Calculated properties

When tetragonal Ta-Nb-Al compound Ta2Nb5Al in No. 139 is calculated with DFT-r2SCAN, the bulk modulus K is 173 GPa.

We ran DFT-PBEsol on ZnSiO3 in Amm2 and found that its average electron effective mass is 0.41 mₑ.

We ran DFT-r2SCAN on tetragonal lithium silver aluminum selenide (LiAgAl2Se4) in No. 82 and found that its ΔE_f is -1.01 eV per atom.

When tetragonal zirconium tin oxide (ZrSnO4) in No. 88 is calculated with DFT-r2SCAN, the electron occupation of the 4d subshell per zirconium atom is 1.7, the normalized first moment of the occupied Zr 4d projected density of states about the VBM is -2.94 eV, the electron occupation of the 5s subshell per tin atom is 0.6, the normalized first moment of the occupied Sn 5s projected density of states about the VBM is -5.99 eV, the electron occupation of the 5p subshell per tin atom is 0.9 and the normalized first moment of the occupied Sn 5p projected density of states about the VBM is -3.59 eV.

We ran r2SCAN+U on orthorhombic barium lanthanum manganese oxide (Ba2La2Mn4O11) in No. 65 and found that its calculated E_g^dir is 1.24 eV.

When orthorhombic Ru-Fe-Ir compound RuFeIr4 in No. 47 is calculated with r2SCAN-L, the net magnetic moment μ is 0.38 Bohr magnetons per atom.

When Mn3TiSe6 in R3 is calculated with DFT-r2SCAN, the average vibrational frequency of the manganese atoms is 159 cm⁻¹, the average vibrational frequency of the titanium atoms is 159 cm⁻¹ and the average vibrational frequency of the selenium atoms is 128 cm⁻¹.

We ran HISS on cubic magnesium gallium oxide (Mg3GaO) in No. 221 and found that its lowest Γ-point phonon frequency excluding acoustic modes (imaginary reported as negative) is 170.4 cm⁻¹.